First-principles data

WTaSe4 (Pm) by r2SCAN+rVV10 => unit cell volume 127.9 Å³, number of atoms in the cell 6
BiLuO3 (R3c) by PET-MAD-S 1.6+D3(BJ) (machine-learned potential) => unit-cell volume (hexagonal axes, 30 atoms) 441.7 Å³
GeSiO4 (Fmmm) by PET-OMat-S+D3(BJ) (machine-learned potential) => volume of the conventional unit cell 940.0 Å³, number of atoms in the cell 48
(NOF2)(BF4) (Cm) by optB86b-vdW => unit cell volume 231.7 Å³, number of formula units Z 2
WNb (Pm-3m) by GGA-PBE => volume of the conventional unit cell (2 atoms) 33.84 Å³
Ti2HfC2 (C2/c) by r²SCAN => cell volume V 260.2 Å³, number of atoms in the cell 20
Mo2SSe3 (Pmc21) by rVV10 => volume of the conventional unit cell (12 atoms) 247.9 Å³, volume per atom 20.66 Å³
Mo8BS16Br3 (R32) by r2SCAN+rVV10 => unit cell volume (hexagonal axes) 1690 Å³, number of atoms in the cell 84
Al3Cu2 (I4/mmm) by SCAN+rVV10 => volume of the unit cell 135.7 Å³, number of atoms in the cell 10
TaW3GeSi7 (P4mm) by vdW-DF3-opt2 => volume of the conventional unit cell (Z = 1) 169.0 Å³, volume per atom 14.08 Å³
BaCu(PO4)F (P212121) by r²SCAN => volume of the conventional unit cell 416.6 Å³, number of formula units Z 4, volume per atom 13.02 Å³
CaThIr2P2 (P-3m1) by r²SCAN => unit cell volume 119.3 Å³, number of formula units Z 1
In2AlAs3 (I-4m2) by MACE-MPA-0 (machine-learned potential) => unit cell volume 328.7 Å³, number of formula units Z 2
TiGe2 (Immm) by r2SCAN+D3(BJ) => volume of the unit cell 93.96 Å³, number of formula units Z 2, volume per atom 15.66 Å³
Nb2Ti2CN3 (R-3m) by r²SCAN => conventional cell volume (hexagonal axes) 247.0 Å³, number of formula units Z 3
TiAlCo4 (F-43m) by MACE-MPA-0 (machine-learned potential) => conventional cell volume (24 atoms) 291.6 Å³
VO2 (P4/nmm) by HSE => unit cell volume 90.48 Å³, number of formula units Z 2
AuK2RbO2 (Pnnm) by r²SCAN => cell volume V (Z = 2) 278.8 Å³
Pu2LaNa3S6 (C2/m) by r²SCAN => cell volume V (24 atoms) 586.6 Å³, volume per atom 24.44 Å³
ScB3O6 (C2) by HSE => unit cell volume 231.6 Å³, number of atoms in the cell 20, volume per atom 11.58 Å³
Ge5Sn3 (P3m1) by GGA-PBEsol => unit-cell volume (8 atoms) 216.8 Å³
CdK2GeS4 (C2) by WC => volume of the unit cell (Z = 2) 423.0 Å³, volume per atom 26.44 Å³
Sb2Se3 (Immm) by GGA-PBEsol => unit cell volume (20 atoms) 499.9 Å³, volume per atom 24.99 Å³
AgIr2Mg3 (P4/mmm) by HSE => unit cell volume 94.36 Å³, number of formula units Z 1
MgCd2Hg2S5 (R3m) by r²SCAN => unit-cell volume (hexagonal axes) 754.1 Å³, number of formula units Z 3
InPdMg2 (P4/mmm) by GGA-PBEsol => volume of the unit cell 73.04 Å³, number of atoms in the cell 4
Pb4AlCu3Ca2 (P-4m2) by PET-OMat-S (machine-learned potential) => volume of the conventional unit cell 241.5 Å³, number of atoms in the cell 10
TlSe (I4/mcm) by HSE06+D3 => volume of the unit cell (Z = 8) 430.9 Å³
PtPd2V3 (P4/mmm) by MS-PBEl => volume of the unit cell 83.02 Å³, number of formula units Z 1
MoPO4F (C2/c) by GGA-PBEsol (remark: doubtful: the cells may be in different spin or electronic states, so their differences needn't come from the stated change) => unit-cell volume (Z = 4) 361.7 Å³
Ni2FeMn (Fm-3m) by r²SCAN => cell volume V (16 atoms) 191.7 Å³
tetragonal WMgSr2O6 by PET-OMAD-S (machine-learned potential) => volume of the conventional unit cell (20 atoms) 245.5 Å³, volume per atom 12.28 Å³